Formula; Symmetry; Case; Method; Result
2H-barium nickel trioxide; P6₃/mmc, #194; -1% (11-20) biaxial strain; HSE06+BSE; optical gap (lowest bright exciton) 2.840 eV
NiAgF₃; R-3, #148; -; HSE; computed direct gap E_g^dir 3.50 eV